First-principles data

Sn3TiS2Se4Te2 (P3m1)
functional: PBEsol+DMFT
electronic specific heat coefficient Cel/T: 11.21 mJ/(mol K²)

RhIn2 (Fm-3m)
functional: PBEsol+DMFT
electronic specific heat coefficient Cel/T: 3.663 mJ/(mol K²)

WRh (P4/mmm)
functional: PBEsol+DMFT
electronic specific heat coefficient Cel/T: 2.334 mJ/(mol K²)

Al3Ag3Co2 (P4/mmm)
functional: PBEsol+DMFT
electronic specific heat coefficient Cel/T: 20.160 mJ/(mol K²)

Ti2NiAl9 (P-1)
functional: PBEsol+DMFT
electronic specific heat coefficient Cel/T: 13.67 mJ/(mol K²)

ZnPt3V2 (P4/mmm)
functional: PBEsol+DMFT
electronic specific heat coefficient Cel/T: 11.694 mJ/(mol K²)

PtIrRuV (Pmmm)
functional: PBEsol+DMFT
electronic specific heat coefficient Cel/T: 5.092 mJ/(mol K²)

T′-La2CuO4 (I4/mmm), -1% biaxial strain in the (001) plane
functional: PBEsol+DMFT
electronic specific heat coefficient Cel/T: 2.821 mJ/(mol K²)

PdTa2 (Fmmm)
functional: PBEsol+DMFT
electronic specific heat coefficient Cel/T: 5.298 mJ/(mol K²)

InPd6Gd2 (P-3m1)
functional: PBEsol+DMFT
electronic specific heat coefficient Cel/T: 6.795 mJ/(mol K²)

CuSr2O3 (Immm), under biaxial strain of -1.5% in the (100) plane
functional: PBEsol+DMFT
electronic specific heat coefficient Cel/T: 2.658 mJ/(mol K²)

AlNiIrCo (Pmmm)
functional: PBEsol+DMFT
electronic specific heat coefficient Cel/T: 22.076 mJ/(mol K²)

Ni3PtBa2 (R-3m), uniaxially strained by -2% along [0001]
functional: PBEsol+DMFT
electronic specific heat coefficient Cel/T: 8.130 mJ/(mol K²)

cubic perovskite BaNbO3 (Pm-3m)
functional: PBEsol+DMFT
electronic specific heat coefficient Cel/T: 4.485 mJ/(mol K²)

Ni2Co7 (P-31m)
functional: PBEsol+DMFT
electronic specific heat coefficient Cel/T: 149.85 mJ/(mol K²)

LaCo2Ga2B (P4/mmm), +2.25% shear strain between [100] and [001]
functional: PBEsol+DMFT
electronic specific heat coefficient Cel/T: 31.584 mJ/(mol K²)

Sc3Fe2Mn6Ni (R-3m)
functional: PBEsol+DMFT
electronic specific heat coefficient Cel/T: 86.05 mJ/(mol K²)

Pd2La2Si (Immm)
functional: PBEsol+DMFT
electronic specific heat coefficient Cel/T: 4.785 mJ/(mol K²)

Mn4PAs3 (Pm)
functional: PBEsol+DMFT
electronic specific heat coefficient Cel/T: 84.80 mJ/(mol K²)

Hf2ZrTiN2 (Amm2), (010) surface, 3.7 Å film
functional: PBEsol+DMFT
electronic specific heat coefficient Cel/T: 17.934 mJ/(mol K²)

NiCaOS (Cmc21)
functional: PBEsol+DMFT
electronic specific heat coefficient Cel/T: 18.816 mJ/(mol K²)

Zr3Co3Zn2Hg (Amm2), Amm2 order with 33% unlike pairs
functional: PBEsol+DMFT
electronic specific heat coefficient Cel/T: 22.689 mJ/(mol K²)

(100)-oriented D022 Ni3W surface, d_slab = 3.5 Å
functional: PBEsol+DMFT
electronic specific heat coefficient Cel/T: 17.048 mJ/(mol K²)

LaNbPO (P4/nmm), (100) surface, 6.0 Å film
functional: PBEsol+DMFT
electronic specific heat coefficient Cel/T: 10.308 mJ/(mol K²)

MnB4, (010) film, about 11 Å thick, with Ga for the outermost B
functional: PBEsol+DMFT
electronic specific heat coefficient Cel/T: 6.735 mJ/(mol K²)

MnCrCaP2 (I-4m2), under biaxial strain of -3% in the (100) plane
functional: PBEsol+DMFT
electronic specific heat coefficient Cel/T: 42.095 mJ/(mol K²)

AlCuNiZr (F-43m), under biaxial strain of -0.75% in the (001) plane
functional: PBEsol+DMFT
electronic specific heat coefficient Cel/T: 4.400 mJ/(mol K²)

Mg4Rh2PtAu (R-3m)
functional: PBEsol+DMFT
electronic specific heat coefficient Cel/T: 2.872 mJ/(mol K²)

FeTaP (Pnma)
functional: PBEsol+DMFT
electronic specific heat coefficient Cel/T: 2.088 mJ/(mol K²)

La2PdZnAs2O2 (P-4m2), -0.8% uniaxial strain along [100]
functional: PBEsol+DMFT
electronic specific heat coefficient Cel/T: 9.992 mJ/(mol K²)

RhTi3 (Pm-3m)
functional: PBEsol+DMFT
electronic specific heat coefficient Cel/T: 25.076 mJ/(mol K²)

V2ScN (Cmmm)
functional: PBEsol+DMFT
electronic specific heat coefficient Cel/T: 10.436 mJ/(mol K²)